With DFT-LDA, we obtain for Ta3TiRh2 in P4mm a unit cell volume of 94.34 Å³ and a number of atoms in the cell of 6. With HSE06 hybrid DFT, we obtain for LaLuO₃ in P6₃/mmc a unit cell volume (10 atoms) of 161.5 Å³. With DFT (PBEsol), we obtain for Cu₂ZnSiTe₄ in Fmm2 a unit cell volume (32 atoms) of 830.6 Å³. Calculations on In in Pm3̄m with DFT-LDA yield a unit cell volume (1 atom) of 25.90 Å³. Calculations on delafossite AgInO₂ in R3̄m with DFT (PBEsol) yield a unit cell volume (hexagonal axes) of 175.9 Å³ and a number of atoms in the cell of 12. Calculations on B2 YAl with r2SCAN meta-GGA yield a unit cell volume (2 atoms) of 46.72 Å³ and a volume per atom of 23.36 Å³. Calculations on MgCdZn₂S₄ in P3m1 with PET-OMAD-S (machine-learned potential) yield a unit cell volume (8 atoms) of 171.0 Å³ and a volume per atom of 21.37 Å³. Calculations on FrGaSiO₄ in Pna2₁ with r²SCANh yield a unit cell volume of 482.2 Å³ and a number of atoms in the cell of 28. With r2SCAN meta-GGA, we obtain for Ag2BeSiTe4 in I-4 a unit cell volume (Z = 2) of 449.4 Å³. Calculations on tetragonal CaTiO3 in I4/mcm with rigid-ion Morse (force field) yield a unit cell volume (20 atoms) of 225.6 Å³. With PET-MAD-S 1.6+D3(BJ) (machine-learned potential), we obtain for GeSiO₄ in Cmmm a unit cell volume of 101.7 Å³, a number of atoms in the cell of 12 and a volume per atom of 8.473 Å³. Calculations on rock-salt ZrN in Fm-3m with AM05 yield a unit cell volume of 94.75 Å³ and a number of formula units Z of 4. With r2SCAN meta-GGA, we obtain for Mg₅Pd₆Sn in P2/m a unit cell volume (Z = 1) of 192.8 Å³. With MACE-MPA-0 (machine-learned potential), we obtain for Be₃HgS₄ in P4̄3m a unit cell volume of 136.6 Å³ and a number of atoms in the cell of 8. With DFT (PBEsol), we obtain for Y₅Si in C2/m a unit cell volume (12 atoms) of 348.0 Å³ and a volume per atom of 29.00 Å³. Calculations on K₃NaSn₃Se₈ in P4/nbm with LAK yield a unit cell volume of 953.4 Å³ and a number of atoms in the cell of 30. Calculations on Y₂Hf₂O₇ pyrochlore with r2SCAN meta-GGA yield a unit cell volume of 1144 Å³, a number of atoms in the cell of 88 and a volume per atom of 13.00 Å³. Calculations on Fe₂(BO₃)(CO₃) in R32 with r2SCAN meta-GGA yield a unit cell volume (hexagonal axes) of 280.2 Å³ and a number of formula units Z of 3. With DFT-LDA, we obtain for Heusler TiNi₂In a unit cell volume (16 atoms) of 214.4 Å³. With RPBE, we obtain for Ag in Fm3̄m a unit cell volume of 75.34 Å³ and a number of atoms in the cell of 4. Calculations on WC-type NbN with DFT (PBE) yield a unit cell volume (2 atoms) of 21.87 Å³. Calculations on CaMg₃GeN₄ in Cm with r2SCAN meta-GGA yield a unit cell volume of 229.9 Å³ and a number of formula units Z of 2. Calculations on cubic CsMnF3 in Pm-3m with DFT (PBEsol) yield a unit cell volume (5 atoms) of 78.86 Å³. Calculations on Sn₅GeSi₄ in Imm2 with PET-MAD-S 1.6 (machine-learned potential) yield a unit cell volume of 550.6 Å³ and a number of atoms in the cell of 20.